DFT results

## BaLa<sub>2</sub>MnS<sub>5</sub> (I4/mcm, tetragonal)
DFT-r2SCAN results
basal-plane hole effective mass: 3.5 mₑ
c-axis hole effective mass: 1.7 mₑ